| Crystal | Functional | Remark | Result |
|---|---|---|---|
| body-centered cubic Na(111) deposited on CaF2-type NiSi$_{2}$(111) | r2SCAN+rVV10 | - | work per unit area to separate the interface into two free surfaces 1.36 J/m2; minimum distance across the interface d$_{min}$ 2.88 Å; work function of Na minus that of NiSi$_{2}$ -2.01 eV |
| B2 PrHg(110) deposited on cubic RuAl(110) | r2SCAN+rVV10 | - | work per unit area to separate the interface into two free surfaces 3.05 J/m2; minimum distance across the interface d$_{min}$ 2.79 Å; work function of PrHg minus that of RuAl -1.70 eV |
| Mo(110) on LiTaO3(10−10) (lithium niobate structure) | r2SCAN+rVV10 | this method failed a lab check: a work of adhesion's change between two substrates | reversible work per unit area to separate the interface into two free surfaces 1.79 J/m2; W$_{ad}$ (capped at 2γ_metal) 1.79 J/m2; equilibrium contact angle 118 ° |
| cubic Ar(110) deposited on hexagonal ZnO(11$\bar{2}$0) | r2SCAN+rVV10 | - | work per unit area to separate the interface into two free surfaces 0.15 J/m2; minimum distance across the interface d$_{min}$ 2.89 Å; interface dipole -0.68 eV |
| tetragonal CuGaS$_{2}$(110) deposited on monoclinic ScTaO$_{4}$(110) | r2SCAN+rVV10 | - | work per unit area to separate the interface into two free surfaces 1.01 J/m2; minimum distance across the interface d$_{min}$ 1.90 Å; interface dipole 0.96 eV |
| tetragonal ZnSnAs$_{2}$(110) deposited on tetragonal InGaP$_{2}$(100) [zincblende (110)] | r2SCAN+rVV10 | - | reversible work per unit area to separate the interface into two free surfaces 1.74 J/m2; closest atomic contact across the interface 2.32 Å; interface dipole -0.21 eV |
| B2 HoHg(110) deposited on cubic TiW(110) [bcc (110)] | r2SCAN+rVV10 | - | work per unit area to separate the interface into two free surfaces 2.98 J/m2; minimum distance across the interface d$_{min}$ 2.92 Å; work function of HoHg minus that of TiW -0.841 eV |
| tetragonal XeF$_{2}$(110) deposited on tetragonal CdZnTe$_{2}$(100) [zincblende (110)] | r2SCAN+rVV10 | - | work per unit area to separate the interface into two free surfaces 0.20 J/m2; minimum distance across the interface d$_{min}$ 2.46 Å; interface dipole -0.46 eV |